Calculated properties

| compound | symmetry | system | theory | remark | electron effective mass [m_0] |
|---|---|---|---|---|---|
| Ge2As2Te5 | P-3m1 | - | r²SCAN+rVV10 | - | 0.09 |
| ordered ScTa0.5Nb0.5O4 | C2 | - | r²SCAN+D3(BJ)-ATM | - | 2.35 |
| ordered Cd0.5Hg0.5S0.75Te0.25 | Pc | - | r²SCAN+D4 | - | 0.07 |
| SnZnTe2 | R3m | - | r²SCAN+rVV10 | doubtful: the gap is so narrow that the bands may be inverted | 0.26 |
| ordered Ba0.5Sr0.5O2 | C2/m | at 12 GPa | r²SCAN | - | 0.55 |
| CsNaOsO4 | I-4 | - | r²SCAN+D3(BJ)-ATM | - | 4.30 |
| In2GeIBrCl2 | I4mm | - | r²SCAN+rVV10 | - | 0.31 |
| Fr2NaLuI6 | Fm-3m | - | r²SCAN+rVV10 | - | 1.20 |
| B3N3H3F3 | R-3c | - | r²SCAN+rVV10 | - | 0.58 |
| Ba2SrF6 | Immm | - | r²SCAN | - | 0.53 |
| MgS | Cm | - | r²SCAN | - | 0.28 |
| MgIn2GeN4 | I-42m | - | TASK | - | 0.18 |
| Ga2Al2NP3 | Cm | - | r²SCAN | - | 0.33 |
| Ba3W2O9 | R-3c | - | r²SCAN | - | 3.80 |
| strontium trisulfide | Aea2 | +2.4% biaxial strain in the (001) plane, other dimensions held | HSE06 | doubtful: two programs disagree under PBEsol | 0.80 |
| Rb5KO2Te | P4/mmm | - | LAK | - | 0.38 |
| La2CrO6 | C2/c | - | r²SCAN | - | 11.00 |
| silver chromium disulfide | P63/mmc | - | r²SCAN | - | 0.66 |
| C8H14MgN4O8 | P21/c | - | r²SCAN+rVV10 | - | 36.00 |
| ZrRuAl2 | F-43m | - | PBEsol | doubtful | 0.28 |
| Sc5In2N7 | C2/m | C2/m order with 38% unlike pairs | PBEsol | - | 0.45 |
| NaTlHfF6 | P-31c | - | r²SCAN | - | 0.77 |
| vacancy-ordered double perovskite Cs2TeCl6 | Fm-3m | - | r²SCAN+rVV10 | - | 0.64 |
| Cs5AuI4 | I4/mmm | - | TASK | - | 0.65 |
| Zn2Cd2SSe2Te | Cm | - | PBEsol | - | 0.08 |
| Ce4O3Cl4 | Pmm2 | - | r²SCAN+U | - | 2.90 |
| Cu3Co3Te2O16 | P1 | - | r²SCAN+U | - | 13.00 |
| BaAg2GeSeS3 | P1 | - | r²SCAN+rVV10 | - | 0.31 |
| ruthenium tetraoxide | C2/c | -1% biaxial strain in the (001) plane | LDA | - | 2.88 |
| NaTlMnBr6 | P312 | - | r²SCAN+U+rVV10 | - | 0.28 |
| C18H8S6 | P21/c | - | r²SCAN+rVV10 | - | 4.30 |
| RbAg2PS4 | I-42m | - | r²SCAN | - | 0.27 |